Calculated properties

According to DFT-PBEsol, Ga8AsP3Sb4 [C2] has a heat of formation of -0.22 eV/atom.